First-principles data

[r²SCAN] Ba4 O12 Pu3 Y1 (space group Im-3m): atomic volume = 16.7 Å³ per atom